Ti₂PbO₆ (C2/m, no. 12), Ti-on-Pb antisite defect by r2SCAN with HSE06 band edges (remark: further charges may be stable) -> zero phonon line (electron capture at charge +1) 1.30 eV, classical barrier to nonradiative capture (electron capture at charge +1) 0.00 eV
ZnBa₃ON₂ (P4/mmm, no. 123), substitutional Al impurity at the Zn site by r2SCAN with HSE06 band edges -> zero phonon line (hole capture at charge 0) 1.05 eV, relaxation energy (hole capture at charge 0) 0.61 eV, mean phonon energy (hole capture at charge 0) 47 meV, lower bound on the Huang Rhys factor (hole capture at charge 0) 12.9, classical barrier to nonradiative capture (hole capture at charge 0) 0.08 eV
BaHfP₂O₈ (C2/m, no. 12), Ba vacancy by r2SCAN with HSE06 band edges -> zero phonon line (electron capture at charge -1) 4.73 eV, relaxation energy (electron capture at charge -1) 1.60 eV, mean phonon energy (electron capture at charge -1) 84 meV, classical barrier to nonradiative capture (electron capture at charge -1) 1.53 eV, emission peak if radiative (electron capture at charge -1) 3.13 eV, emission width at 300 K (electron capture at charge -1) 0.90 eV
SrS3 (P-421m), Cl on S's site, site 4e at 0.18 0.68 0.47 by r2SCAN with HSE06 band edges -> zero phonon line (electron capture at charge 0) 1.27 eV, relaxation energy (electron capture at charge 0) 0.56 eV, mean phonon energy (electron capture at charge 0) 30 meV, lower bound on the Huang Rhys factor (electron capture at charge 0) 18.5, classical barrier to nonradiative capture (electron capture at charge 0) 0.23 eV, emission peak if radiative (electron capture at charge 0) 0.71 eV
Mg3ZnSe4 (P-43m), Li on Mg's site by r2SCAN+rVV10 with HSE06 band edges (remark: further charges may be stable) -> zero phonon line (electron capture at charge 0) 2.36 eV, relaxation energy (electron capture at charge 0) 0.65 eV, mean phonon energy (electron capture at charge 0) 26 meV, lower bound on the Huang Rhys factor (electron capture at charge 0) 24.9, classical barrier to nonradiative capture (electron capture at charge 0) 1.11 eV, emission peak if radiative (electron capture at charge 0) 1.71 eV
WZnO₄ (P2/c, no. 13), substitutional C impurity at the O site, 4g (0.28, 0.39, 0.06) by r2SCAN with HSE06 band edges (remark: further charges may be stable) -> zero phonon line (electron capture at charge +3) 2.24 eV, relaxation energy (electron capture at charge +3) 1.09 eV, emission peak if radiative (electron capture at charge +3) 1.15 eV, emission width at 300 K (electron capture at charge +3) 0.65 eV
Cd₄Te₃Se (R3m, no. 160), Te-on-Cd antisite defect, 3a (0, 0, 0.74) by r2SCAN+rVV10 with HSE06 band edges -> zero phonon line (electron capture at charge +1) 0.83 eV, relaxation energy (electron capture at charge +1) 0.48 eV, mean phonon energy (electron capture at charge +1) 14 meV, lower bound on the Huang Rhys factor (electron capture at charge +1) 35.3, classical barrier to nonradiative capture (electron capture at charge +1) 0.06 eV
double perovskite ErNaCs₂Cl₆, substitutional Zr impurity at the Er site by r2SCAN+rVV10 with HSE06 band edges -> zero phonon line (hole capture at charge 0) 4.13 eV, relaxation energy (hole capture at charge 0) 0.82 eV, mean phonon energy (hole capture at charge 0) 31 meV, lower bound on the Huang Rhys factor (hole capture at charge 0) 26.4, classical barrier to nonradiative capture (hole capture at charge 0) 3.31 eV, emission peak if radiative (hole capture at charge 0) 3.31 eV
Tm₃B₅O₁₂ (Pmna, no. 53), Tm self-interstitial by r2SCAN with HSE06 band edges -> zero phonon line (hole capture at charge +2) 4.75 eV, relaxation energy (hole capture at charge +2) 1.09 eV, mean phonon energy (hole capture at charge +2) 76 meV, lower bound on the Huang Rhys factor (hole capture at charge +2) 14.3, classical barrier to nonradiative capture (hole capture at charge +2) 3.09 eV, emission peak if radiative (hole capture at charge +2) 3.66 eV
Nb₄SnBa₆O₁₈ (R3̄m, no. 166), O vacancy, Wyckoff position 18h (0.16, 0.84, 0.53) by r2SCAN with HSE06 band edges (remark: further charges may be stable) -> zero phonon line (hole capture at charge +1) 3.55 eV, relaxation energy (hole capture at charge +1) 1.09 eV, mean phonon energy (hole capture at charge +1) 65 meV, lower bound on the Huang Rhys factor (hole capture at charge +1) 16.8, emission peak if radiative (hole capture at charge +1) 2.47 eV
rutile (TiO₂), substitutional Rh impurity at the Ti site by DD-RSH-CAM (remark: further charges may be stable) -> zero phonon line (electron capture at charge 0) 2.72 eV, relaxation energy (electron capture at charge 0) 0.76 eV, mean phonon energy (electron capture at charge 0) 87 meV, lower bound on the Huang Rhys factor (electron capture at charge 0) 8.7, classical barrier to nonradiative capture (electron capture at charge 0) 1.27 eV, emission peak if radiative (electron capture at charge 0) 1.96 eV
C₂₀H₄F₁₀O₆ (P2₁/c, no. 14), H vacancy, atomic position 4e: 0.15, 0.67, 0.42 by r2SCAN+rVV10 with HSE06 band edges -> zero phonon line (hole capture at charge -1) 3.83 eV, relaxation energy (hole capture at charge -1) 0.37 eV, mean phonon energy (hole capture at charge -1) 120 meV, classical barrier to nonradiative capture (hole capture at charge -1) 7.96 eV, emission peak if radiative (hole capture at charge -1) 3.46 eV, emission width at 300 K (hole capture at charge -1) 0.50 eV